* SBr4 (Ama2): r2SCAN+rVV10 ΔE_hull 0.0 meV atom⁻¹, cohesive energy per atom 1.85 eV/atom, crystallographic density D_x 3.80 g cm⁻³